First-principles data

r2SCAN+rVV10 run on monoclinic C₈H₁₂Br₄CuN₆ [#14] finished: spacing between the uppermost valence band and the next one of like spin = 0.00 eV
DFT (r2SCAN) run on orthorhombic Ba₂N₃U [#67] finished: spacing between the uppermost valence band and the next one of like spin = 0.34 eV
r2SCAN+rVV10 run on monoclinic K₂NpSe₃ [#12] finished: spacing between the uppermost valence band and the next one of like spin = 0.00 eV
r2SCAN+U run on monoclinic F₄TiTl [#15] finished: spacing between the uppermost valence band and the next one of like spin = 2.61 eV
r2SCAN+U run on monoclinic Bi₂FeGaO₆ [#14] finished: spacing between the uppermost valence band and the next one of like spin = 0.00 eV
r2SCAN+rVV10 run on hexagonal BrCeClH [#186] finished: spacing between the uppermost valence band and the next one of like spin = 0.00 eV
r2SCAN+rVV10 run on C9H10Cl2CuN2 [P-1] finished: spacing between the uppermost valence band and the next one of like spin = 0.03 eV
r2SCAN+U run on Rh2O3(II)-type Fe2O3 [Pbcn] finished: spacing between the uppermost valence band and the next one of like spin = 0.02 eV